Crystal, Space group, Theory, Remark, Ratio of bulk modulus to shear modulus, Longitudinal wave velocity [km s⁻¹], S-wave velocity V_S [km s⁻¹], Debye-averaged speed of sound [km s⁻¹], θ_D [K], "κ_ph,min [W/mK]"
HgBiSb, P21/m, r²SCAN+rVV10, "metallic, and in good metals electrons carry most of the heat", 2.31, 1.75, 0.92, 1.03, 94, 0.19
AlYbO3 perovskite, -, r2SCAN, -, 1.73, 6.82, 3.90, 4.33, 599, 1.8
magnesium gallium vanadium oxide (MgGa2VO6), P1, r²SCAN+U, -, 2.18, 7.84, 4.19, 4.68, 650, 2.0
Nb4MoGe3, I4/mcm, r2SCAN, "metallic, and in good metals electrons carry most of the heat", 1.89, 6.26, 3.48, 3.88, 455, 1.1
Mg2FeRh4Sn, P4/mmm, r2SCAN, "metallic, and in good metals electrons carry most of the heat", 1.84, 5.71, 3.21, 3.57, 434, 1.1
ordered AgIn0.5Al0.5Te2, I-4, r²SCAN+rVV10, -, 3.12, 3.44, 1.63, 1.83, 172, 0.37
barium iron nitride (BaFeN2), C2/c, r2SCAN, -, 2.65, 4.28, 2.15, 2.41, 282, 0.74
copper chromium niobium sulfide (Cu2Cr3NbS8), P2221, r2SCAN, "metallic, and in good metals electrons carry most of the heat", 2.33, 5.84, 3.05, 3.42, 391, 0.98
intermetallic La4Ir2Cu, C2/m, r2SCAN, "metallic, and in good metals electrons carry most of the heat", 3.01, 2.99, 1.43, 1.61, 156, 0.35
Ba4GaSn3, Pmm2, r2SCAN, "metallic, and in good metals electrons carry most of the heat", 1.62, 3.21, 1.87, 2.07, 182, 0.34
intermetallic VMn2Rh, P4/mmm, r2SCAN, "metallic, and in good metals electrons carry most of the heat", 1.68, 5.76, 3.32, 3.69, 458, 1.2
intermetallic Y4MgZn2Ga, R-3m, r2SCAN, "metallic, and in good metals electrons carry most of the heat", 1.72, 4.60, 2.63, 2.92, 303, 0.66